Simulation summary

At the CHGNet 0.3.0 (machine-learned potential) level, VNbO₄ (vanadium niobium oxide) (Cmmm) shows a unit cell volume (Z = 2) of 138.8 Å³.
According to r2SCAN, the La-Cu-In-Sn compound La₂Cu₃InSn₄ (P4̄m2) has a unit cell volume of 229.3 Å³ and a number of atoms in the cell of 10.
At the PET-OMat-S (machine-learned potential) level, Zn₃Pb₅Se₄Te₄ (Cm) shows a unit cell volume of 1155 Å³ and a number of formula units Z of 2.
According to r2SCAN, KTl₂ReF₈ (potassium thallium rhenium fluoride) (P2/m) has a unit cell volume (Z = 1) of 246.7 Å³.
According to optB86b-vdW, Y₂GaGe₂ (yttrium gallium germanide) (Immm) has a unit cell volume (Z = 2) of 213.3 Å³.
At the HSE06+D3 level, CO₂ (carbon dioxide) (Pbcn) (remark: doubtful: two programs disagree under rVV10) shows a unit cell volume of 187.0 Å³ and a number of atoms in the cell of 12.
According to PBE, HfWO₅ (hafnium tungsten oxide) (I4mm) has a unit cell volume (14 atoms) of 274.1 Å³.
At the TPSS level, ScPb2NbO6 (Amm2) shows a unit cell volume of 281.2 Å³ and a number of atoms in the cell of 20.
At the vdW-DF-cx level, the Hf-Pt-Al compound Hf₆PtAl₂ (P6̄2m) shows a unit cell volume (9 atoms) of 177.7 Å³.
According to r²SCAN+U, Li₂Al₂CrO₅ (lithium aluminum chromium oxide) (C2/m) has a unit cell volume (80 atoms) of 686.4 Å³ and a volume per atom of 8.580 Å³.
According to Stillinger-Weber (force field), ZnCd₄S₂Te₃ (R3m) has a unit cell volume (hexagonal axes) of 869.5 Å³ and a number of atoms in the cell of 30.
At the r2SCAN level, Sr₂Ge₃ (strontium germanide) (P1̄) shows a unit cell volume of 283.6 Å³ and a number of atoms in the cell of 10.
At the r2SCAN level, KAlH3 (Imm2) shows a unit cell volume (20 atoms) of 363.8 Å³ and a volume per atom of 18.19 Å³.
According to r2SCAN, YAgSi (yttrium silver silicide) (P6̄2m) has a unit cell volume of 179.9 Å³, a number of atoms in the cell of 9 and a volume per atom of 19.98 Å³.
According to r2SCAN, Sr₅GaSi₂ (strontium gallium silicide) (I4/mcm) has a unit cell volume (32 atoms) of 1076 Å³.
According to WC, SrAuP (P63/mmc) has a unit cell volume (6 atoms) of 136.3 Å³.
At the rVV10 level, Ti2VGe2Si4 (C222) shows a unit cell volume (Z = 2) of 262.8 Å³.
According to r²SCAN+D3(BJ), F (elemental fluorine) (R3̄m) (remark: doubtful: two programs disagree under rVV10) has a unit cell volume (hexagonal axes) of 86.41 Å³, a number of atoms in the cell of 6 and a volume per atom of 14.40 Å³.
At the r2SCAN level, Zn₅CdSiO₈ (Immm) shows a unit cell volume of 317.7 Å³ and a number of formula units Z of 2.
At the MACE-MPA-0 (machine-learned potential) level, Pd3MnS4 (P42/m) shows a unit cell volume (16 atoms) of 291.8 Å³ and a volume per atom of 18.24 Å³.
At the MACE-MPA-0 (machine-learned potential) level, MgCu₂O₄ (magnesium copper oxide) (Fd3̄m) shows a unit cell volume (Z = 8) of 597.6 Å³.
At the HSE12s level, Ca2Rh3As (R-3m) shows a unit cell volume (hexagonal axes, 18 atoms) of 311.7 Å³.
According to r2SCAN, β-K2SO4-type caesium selenate (Pnma) has a unit cell volume (Z = 4) of 611.5 Å³.
At the PBEsol level, Co3Pd2Ge3 (P3m1) shows a unit cell volume (8 atoms) of 105.6 Å³.
According to LDA, SnGeSb₄Te₅S₃ (Cm) has a unit cell volume of 782.3 Å³ and a number of formula units Z of 2.
According to r2SCAN, NiRuP (nickel ruthenium phosphide) (Pnma) has a unit cell volume (Z = 4) of 139.9 Å³ and a volume per atom of 11.66 Å³.
According to r2SCAN, Mn₃P (manganese phosphide) (Cmcm) (remark: not the ground state) has a unit cell volume of 208.6 Å³ and a number of atoms in the cell of 16.
According to r2SCAN, ScNi4Cu (F-43m) has a unit cell volume (24 atoms) of 294.5 Å³.
According to r2SCAN, the La-Co-Ga compound La₃CoGa (C2/m) has a unit cell volume (Z = 4) of 540.6 Å³.
At the MACE-MPA-0 (machine-learned potential) level, NbV2In (P4/mmm) shows a unit cell volume of 66.99 Å³ and a number of atoms in the cell of 4.
At the PBEsol+D3 level, Rb₂Mg₂SbBi (P4mm) shows a unit cell volume of 199.9 Å³ and a number of atoms in the cell of 6.
According to vdW-DF-cx, MnPSe3 (R-3) has a unit cell volume (hexagonal axes, Z = 6) of 676.5 Å³ and a volume per atom of 22.55 Å³.